PET-OMat-S (machine-learned potential) gives tetragonal PrRhSi in P4/nmm, no. 129 a minimum optical phonon frequency ω_min at the Γ point (imaginary modes negative) of 102.6 cm⁻¹.